Simulation summary

- BeB2O4 (space group P21/m): HSE06 hybrid DFT theoretical band gap 9.48 eV
- CuAu-I InAlAs2, electron carriers: HSE06+SOC Seebeck coefficient at 300 K (doping 1e+18 per cm³) -204 μV/K, Seebeck coefficient at 300 K (doping 1e+19 per cm³) -67 μV/K, Seebeck coefficient at 300 K (doping 1e+20 per cm³) -45 μV/K
- hexagonal CaHgO2 (space group No. 194): DFT (PBEsol) hole mass (harmonic mean over directions) 1.187 m_e, shear modulus (Hill average) 16.91 GPa, Young's modulus (Hill average) 47.20 GPa, elastic constant C11 95.05 GPa, elastic constant C12 38.85 GPa, elastic constant C13 57.06 GPa
- monoclinic Sc2Au2GeSi (space group No. 6): r2SCAN meta-GGA theoretical least direct gap 0.43 eV, theoretical band gap with spin-orbit coupling 0.27 eV
- monoclinic MgV2O6 (space group No. 12), Sn_{V}, substituted fraction x = 1/12: HSE06 hybrid DFT net spin moment of the cell 1 μB, largest spin moment on one atom 0.803 μB
- hexagonal Zr2N2Te (space group No. 194): HSE06 hybrid DFT theoretical band gap 0.00 eV
- monoclinic Mn2Zr3S8 (space group No. 12): HSE06 hybrid DFT volume 22.0 Å³/atom
- monoclinic Fe2VSe3 (space group No. 11): r²SCAN+rVV10 formation energy -0.58 eV/atom
- orthorhombic SrHfO3 (010)/cubic PbS (100): r²SCAN+rVV10 with HSE06 band edges valence offset (film less substrate) -2.70 eV
- orthorhombic Mg7SiN6 (space group No. 72): r2SCAN meta-GGA gap slope with pressure 37.0 meV/GPa, theoretical gap slope with log volume -4.71 eV, theoretical least direct gap slope with log volume -5.13 eV, hydrostatic bulk modulus 128 GPa
- monoclinic Cu2CdGeSe2S2 (space group No. 5), holes: r²SCAN+SOC (remark: The undoped crystal's own electrons and holes change the coefficient by 10 μV/K or more up to 10¹⁸ per cm³ at 600 K and up to 10¹⁹ at 900 K, and the second set's often at heavier doping and lower temperature too. Those values, of which some even have their sign reversed, hang on the gap, and on giving electrons and holes the same relaxation time. r2SCAN usually makes a gap too narrow. HSE06 gives these bands a gap of 1.18 eV) Seebeck coefficient at 600 K (doping 1e+18 per cm³) 271 μV/K, Seebeck coefficient at 600 K (doping 1e+19 per cm³) 479 μV/K, Seebeck coefficient at 600 K (doping 1e+20 per cm³) 294 μV/K, Seebeck coefficient at 600 K (doping 1e+21 per cm³) 129 μV/K
- hexagonal Rb3Sb (space group P63/mmc): r²SCAN+rVV10 gap slope with pressure 79.9 meV/GPa, theoretical gap slope with log volume -0.96 eV, theoretical least direct gap slope with log volume -1.35 eV, hydrostatic bulk modulus 12.0 GPa
- monoclinic NaLi2BeF6 (space group No. 15): HSE06 hybrid DFT sizes of the largest moments within atomic spheres (F) 0.48 μB
- rhombohedral Ge4TeSe3 (space group No. 160), F_{Te}: DD-RSH-CAM transition level below conduction band (+1/0) 0.00 eV
- LaCo6Ge6 (space group P6/mmm): r2SCAN meta-GGA interband ε2 (3 eV) 15, interband ε2 (5 eV) 14
- monoclinic Ba4YCo3O12 (space group No. 8): r²SCAN+U shear modulus 50.1 GPa, Young's modulus 132 GPa, Poisson ratio 0.32, density 6.17 g/cm³, hydrostatic bulk modulus 119 GPa, universal anisotropy index 0.85